Computed values

According to HSE06, substitutional N on the Si site at the Ti5Si3(10-11)/Si(001) interface (at a coverage of 1.69 × 10¹⁴ atoms cm⁻²) (remark: another sort of site lies lower; an idealized interface; the same calculation in r2SCAN failed its lab check) has a shift of the electron barrier (doped less clean) of 0.01 eV.